Computed values

[r²SCAN] TaCu2AgS4 (P-42m, #111) (remark: signs depend on the cell's orientation): 63 component of the linear electro-optic tensor r = 0.44 pm/V, 41 component of the linear electro-optic tensor r = 0.24 pm/V
[r²SCAN+rVV10] AlGaSe3 (Cc, #9): specific heat cv at 298 K = 0.343 J/(g K)
[r²SCAN] Al2PtSr (R-3m, #166), (11-20) slab, 4.3 Å film: density of electronic states g(E) within roughly 0.2 eV on either side of the Fermi level = 0.601 states/eV per atom
[r²SCAN+rVV10] In2Zn3Te6 (R3, #146): rms atomic displacement of zinc per Cartesian direction at 0 K = 0.052 angstrom, rms atomic displacement of indium per Cartesian direction at 0 K = 0.043 angstrom, rms atomic displacement of tellurium per Cartesian direction at 0 K = 0.041 angstrom
[r²SCAN] Rh5Ti3 (Pbam, #55): E_f = -0.84 eV per atom
[r²SCAN] AgCuTi2 (P4mm, #99): bulk modulus K = 135 GPa
[r²SCAN+U+rVV10] InCo2CsCl8 (R-3, #148): max. atomic-sphere spin moment ms = 2.56 μ_B
[HSE06+SOC] InGa2As3 (Cc): intrinsic S at T = 600 K (DOS scattering model) = -749 μV/K, intrinsic S at T = 900 K (DOS scattering model) = -488 μV/K
[r²SCAN+U] CrAl18Y9Ca3SiO48 (P1, #1): magnetic moment = 0.01 μ_B/atom
[r²SCAN] CsHO (Cmc21, #36), on the lattice of FrHO (remark: without LO-TO splitting): highest Γ-point phonon frequency = 3689 cm^-1
[r²SCAN] Al2Cu3Mo (P4/mmm, #123): volume per atom = 13.0 Å³/atom
[HSE06+SOC] PtPbF6 (R-3m, #166), free holes: largest ratio of power factor to scattering time at 300 K = 21 ×10¹⁰ W/(m K² s), largest ratio of power factor to scattering time at 600 K = 27 ×10¹⁰ W/(m K² s), largest ratio of power factor to scattering time at 900 K = 26 ×10¹⁰ W/(m K² s)
[r²SCAN+rVV10 shifted to the HSE06 gap] NpNaBr4 (Imma, #74): refractive index at 589 nm for light polarized along a = 1.77, refractive index for 589 nm light polarised parallel to the b-axis = 1.90, refractive index for 589 nm light polarised parallel to the c-axis = 1.84
[r²SCAN] Al11Y3 (Immm, #71): volume per atom = 19.3 Å³/atom
[r²SCAN] Ag2Ti (P6/mmm, #191): zz component of the Ti electric-field-gradient tensor in its principal axis system = -0.45 ×10²¹ V/m², ηQ(Ti) = 0.00, Ti quadrupolar coupling constant CQ (absolute value) = 2.67 MHz, Ti NQR frequency ν_NQR (highest line) = 0.573 MHz, zz component of the Ag electric-field-gradient tensor in its principal axis system = 5.58 ×10²¹ V/m², ηQ(Ag) = 0.00
[r²SCAN with HSE06 band edges] CoAl/β-Ga2O3 (100) Schottky junction (remark: this method failed its lab check): ΦBn = -0.04 eV, ΦBp = 4.22 eV